Calculated properties

We ran r2SCAN+U on monoclinic ZnFeVO5 (space group C2/c, No. 15) and found that its magnetic moment is 0.0 μB per atom.
When monoclinic Na2YAsO4 (space group P2/m, No. 10) is calculated with optB86b-vdW, the orientationally averaged effective hole mass (harmonic average) is 1.046 m0.
When Nb4AlC3 MAX phase is calculated with DFT-r2SCAN, the volume is 13 Å3/atom.
We ran DFT-r2SCAN on orthorhombic TbCoSi2 (space group Cmcm, No. 63) and found that its avg. Bader vol. (Tb) is 16.1 Å³, its avg. Bader vol. (Co) is 14.6 Å³ and its avg. Bader vol. (Si) is 16.9 Å³.
We ran r2SCAN+rVV10 on triclinic C8H16LiNO (space group P-1, No. 2) and found that its DOS effective mass md* of the conduction band is 4.5 m0, its conduction-band effective DOS at 300 K is 2.4e+20 cm^-3, its energy difference between the first and second conduction bands is 0.07 eV, its mh* is 5.6 m0, its mdh* is 5.8 m0 and its valence band effective density of states Nv at 300 K is 3.5e+20 cm^-3.
When cubic Y3InN(110) (space group Pm-3m, No. 221) (terminated by a half-occupied layer of Y over YInN) is calculated with DFT-r2SCAN, the surface formation energy is 1.5 J/m2.
We ran DFT-r2SCAN on orthorhombic Ba2Pt5Cu5 (space group Pmmm, No. 47) and found that its calculated band-gap energy (incl. SOC) is 0.00 eV.
We ran r2SCAN+U on tetragonal InVBr2F (space group P4/mmm, No. 123) and found that its principal component of the electric field gradient at the fluorine site is 9.46 ×10²¹ V/m² and its asymmetry parameter of the electric field gradient at F is 0.00.
We ran DFT-r2SCAN on trigonal TiNi3Ga2 (space group P-3m1, No. 164) and found that its electronic density of states at the Fermi level N(EF) is 0.60 per eV per atom.
We ran r2SCAN+rVV10 on R-3m PdCoO2(01-12) on P21/c HfO2(11-1) and found that its minimum interfacial distance is 1.86 angstrom and its interface dipole potential step ΔV is 0.0121 eV.
When orthorhombic TmNiAl2 (space group Cmcm, No. 63) is calculated with DFT-r2SCAN, the E_form is -0.7 eV/atom.
We ran DFT-HSE06 on RbBrF2 (space group R-3m) and found that its calculated E_gap is 4.6 eV.
When orthorhombic strontium selenate (SrSeO4) (space group Cmce, No. 64) is calculated with DFT-r2SCAN, the DOS effective mass md* of the conduction band is 0.56 m0, the conduction-band effective DOS at 300 K is 1.1e+19 cm^-3, the energy difference between the first and second conduction bands is 0.96 eV, the mh* is 5.3 m0, the mdh* is 5.6 m0 and the valence band effective density of states Nv at 300 K is 3.3e+20 cm^-3.
We ran DFT-r2SCAN on NbNi2Zn (space group P4/mmm) and found that its intrinsic resistivity at 300 K is 12 micro-ohm cm.
We ran r2SCAN+rVV10 on tetragonal Sr4Zn3Sb8 (space group I-42m, No. 121) and found that its mean net atomic charge of Sr from Bader analysis is 1.40 e, its mean net atomic charge of Zn from Bader analysis is 0.22 e and its mean net atomic charge of Sb from Bader analysis is -0.78 e.
When p-type transport in rhombohedral Sn3As2Te2S4 (space group R-3m, No. 166) is calculated with HSE06 + SOC, the Seebeck coefficient S at T = 300 K and doping concentration 1e+18 cm⁻³ is 410 uV/K, the Seebeck coefficient S at T = 300 K and doping concentration 1e+19 cm⁻³ is 265 uV/K and the Seebeck coefficient S at T = 300 K and doping concentration 1e+20 cm⁻³ is 94 uV/K.
When tetragonal Nb6WRh (space group I4/mmm, No. 139) is calculated with DFT-r2SCAN, the plasma energy is 5.40 eV, the Fermi-surface rms average of vF is 5.44 ×10⁵ m/s, the product of resistivity and mean free path is 10.3 ×10⁻¹⁶ Ω m², the lowest plasma frequency ωp is 4.30 eV, the plasma frequency along the direction where it is highest is 5.87 eV and the ρ0λ along the best axis is 8.65 ×10⁻¹⁶ Ω m².
When rhombohedral SnZrI6 (space group R-3, No. 148) is calculated with DFT-PBEsol (remark: without LO-TO splitting), the highest Γ-point phonon frequency is 161 cm⁻¹.
We ran r2SCAN+rVV10 on monoclinic La4RhPtBr2 (space group P2/m, No. 10) and found that its principal component of the electric field gradient at the rhodium site is -6.31 ×10²¹ V/m² and its asymmetry parameter of the electric field gradient at Rh is 0.84.
When MgBi2O4 (space group C2/m) (at 6 GPa) is calculated with DFT-HSE06, the volume is 13 Å3/atom.
We ran DFT-r2SCAN on tetragonal La5Ir3 (space group I-4, No. 82) and found that its volume is 29 Å3/atom.
We ran DFT-r2SCAN on CaPd6Si4 (space group P-6m2) and found that its interband ε2 at 3 eV is 11 and its interband ε2 at 5 eV is 7.6.
We ran r2SCAN with HSE06 band edges on an interstitial H atom (H_{i}) in triclinic magnesium pyrosulfate (MgS2O7) (space group P-1, No. 2) and found that its number of unpaired electrons (q = +1) is 0.00, its number of unpaired electrons (q = 0) is 1 and its number of unpaired electrons (q = -1) is 0.00.
When C2/m Ga2O3(100) on F-43m ZnSe(110) is calculated with r2SCAN+rVV10 with HSE06 band edges, the valence band offset Ev(Ga2O3) − Ev(ZnSe) is -2.06 eV and the conduction band offset Ec(Ga2O3) − Ec(ZnSe) is -0.230 eV.